Calculated properties

compound  space group  functional  magnetic moment [μB per formula unit]
Tc5Al4Ge6  I4, no. 79  r²SCAN  0.00
HgNb2Te4  P3m1  vdW-DF3-opt2  0.00
Ba3SrY2Sb2O12  R3, no. 146  HSE06  0.00
Gd4Cu2S7  C2/m, no. 12  PBE  0.00
Mg4PI5  P2_1/m, no. 11  r²SCAN  0.00
Hf7TiSn8F48  Fm-3m, no. 225  r2SCAN0  0.00
HgGeF6  P4_2/m, no. 84  r²SCAN  0.00
CrWO3  R-3, no. 148  r2SCAN+U  0.00